Compound; Symmetry; Functional; Remark; ω_max(Γ) [cm-1]
BaMgS2; Cmcm; DFT-HSE06; without LO-TO splitting; 408